## CaTiCo10 (P6/mmm)
GGA-PBE results
remark: doubtful; another spin order may be lower
total spin moment: 13.87 μB/formula unit

## BSe (R3m)
rev-vdW-DF2 results
total spin moment: 0.00 μB/formula unit

## Li2VI3F (Immm)
r²SCAN results
remark: another spin order may be lower
total spin moment: 3.00 μB/formula unit

## TiIrPt2 (P4/mmm)
r²SCAN results
total spin moment: 0.00 μB/formula unit